Calculated properties

We ran GGA-PBEsol on Ru$_{2}$NdAsP (space group I4mm) (remark: doubtful) and found that its mean density of states in a window of roughly ±0.2 eV centred on E$_{F}$ is 1.939 states/eV per atom.
When AlAg$_{5}$ (10$\bar{1}$0) (space group P$\bar{6}$2m) (17.1 Å thick film) is calculated with r2SCAN meta-GGA, the mean density of states in a window of roughly ±0.2 eV centred on E$_{F}$ is 0.298 states/eV per atom.
When Sn$_{2}$NiCo (space group P$\bar{3}$m1) is calculated with GGA-PBEsol, the mean density of states in a window of roughly ±0.2 eV centred on E$_{F}$ is 0.615 states/eV per atom, the average v$_{F}$ is 5.539 10⁵ m/s, the polycrystalline shear modulus in the Voigt-Reuss-Hill approximation is 54.84 GPa, the Hill-averaged Young's modulus is 144.8 GPa, the second-order elastic constant C$_{11}$ is 179.6 GPa and the second-order elastic constant C$_{12}$ is 117.1 GPa.
We ran DFT-LDA on a (001)-oriented film of MoTa$_{4}$ (~8 Å thick ({100} of the parent cubic lattice), outermost Ta replaced by V) and found that its mean density of states in a window of roughly ±0.2 eV centred on E$_{F}$ is 1.031 states/eV per atom.
We ran rMS-RPBEl on W$_{2}$TaCN$_{2}$ (space group Amm2) and found that its mean density of states in a window of roughly ±0.2 eV centred on E$_{F}$ is 0.336 states/eV per atom.
When Al$_{5}$CuTi (space group P4/mmm) is calculated with HSE06 hybrid DFT, the mean density of states in a window of roughly ±0.2 eV centred on E$_{F}$ is 0.449 states/eV per atom, the polycrystalline shear modulus in the Voigt-Reuss-Hill approximation is 46.51 GPa, the Hill-averaged Young's modulus is 121.0 GPa, the second-order elastic constant C$_{11}$ is 160.2 GPa, the second-order elastic constant C$_{12}$ is 40.70 GPa and the second-order elastic constant C$_{13}$ is 89.27 GPa.
When GaAgMgCa (110) (space group F$\bar{4}$3m) (7.3 Å thick film) is calculated with r2SCAN+SOC, the mean density of states in a window of roughly ±0.2 eV centred on E$_{F}$ is 0.514 states/eV per atom.
When C15 NbCo2 (space group Fd-3m) (+3% uniaxial strain along [001]) is calculated with r2SCAN meta-GGA, the mean density of states in a window of roughly ±0.2 eV centred on E$_{F}$ is 1.505 states/eV per atom, the energy relative to the unstrained structure is 9.200 meV/atom and the uniaxial stress (+ tensile, − compressive) is 7.852 GPa.